formula & symmetry & theory & theoretical VBM–CBM gap [eV] \\
\hline
Ag$_2$MgGeTe$_4$ & I-42m & evGW0 & 0.97 \\
Lu-Ti-Ir compound LuTi$_2$Ir$_2$ & I4/mmm & PBEsol+DMFT & 0.00 \\
rubidium cobalt selenide Rb$_2$Co$_3$Se$_4$ & Fmmm & HSE06 & 2.01 \\
Sc6RuPt5 & Cmmm & r2SCAN & 0.00 \\